1. AlO5ScZn2 [P6_3/mmc]: r²SCAN unit cell volume 198.4 Å³, number of atoms in the cell 18
2. InO3Sb [R3c]: HSE06 unit cell volume (hexagonal axes, Z = 6) 476.5 Å³
3. Ge2IrMnY [F222]: PET-OMat-S (machine-learned potential) cell volume (Z = 4) 351.7 Å³, volume per atom 17.59 Å³
4. GaInO6Sc2 [P-3m1]: r²SCAN volume of the unit cell 122.8 Å³, number of formula units Z 1, volume per atom 12.28 Å³
5. AlAs6B2GaIn2 [P1]: r²SCAN unit cell volume 252.4 Å³, number of atoms in the cell 12
6. BrFPb [P2_1/m]: r2SCAN+rVV10 cell volume 158.9 Å³, number of atoms in the cell 6
7. Eu2F3H [P2_1/m]: r²SCAN conventional cell volume (12 atoms) 176.6 Å³, volume per atom 14.72 Å³
8. PPtTh [P-6m2]: r²SCAN volume of the conventional unit cell 61.32 Å³, number of atoms in the cell 3